Simulation summary

According to HSE06, TlInF6 [Pmn21] has an assured DOS mass m_d* for electrons from HSE06 of 0.39 m0 and a min[E_CB2(k) − E_CB1(k)] for k near the CBM (HSE06, up to 5 eV) of 2.65 eV.